{"compound": "tetragonal Ca4La2Co9Ni4Sb", "space_group": "I4/mcm", "method": "r²SCAN", "ρ [g cm⁻³]": 5.92, "formation energy with respect to competing phases [meV atom⁻¹]": 52, "E_coh [eV per atom]": 4.18, "DOS at E_F [per eV per atom]": 0.68}